Calculated properties

With r2SCAN meta-GGA, we obtain for Er3Fe5O12 [Ia-3d] a unit-cell volume of 1848 Å³, a number of formula units Z of 8 and a volume per atom of 11.55 Å³.

With PET-OMat-S (machine-learned potential), we obtain for HfV₃ [#123] a cell volume V (4 atoms) of 62.83 Å³ and a volume per atom of 15.71 Å³.

Calculations on Ba₂NbO₆Sn [#225] with BEEF-vdW yield a unit cell volume of 618.5 Å³ and a number of formula units Z of 4.

With GGA-PBEsol, we obtain for Pb2TiSiO6 [Fm-3m] a unit cell volume of 441.6 Å³, a number of atoms in the cell of 40 and a volume per atom of 11.04 Å³.

With WC, we obtain for As₂BiHg₄K [#99] (remark: doubtful: it relaxed to a cell whose proportions differ from the given one's by over 8%) a unit cell volume (8 atoms) of 216.1 Å³ and a volume per atom of 27.02 Å³.

With Stillinger-Weber (force field), we obtain for CdHgZn2Se4 [P-42m] a conventional cell volume of 201.7 Å³ and a number of atoms in the cell of 8.

Calculations on LiNb₃O₈ [#15] with r2SCAN meta-GGA yield a unit cell volume of 551.5 Å³ and a number of formula units Z of 4.

With SevenNet-0 (machine-learned potential), we obtain for ordered Hf₀.₅Ti₀.₅O₂ [#115] a volume of the conventional unit cell (6 atoms) of 64.03 Å³.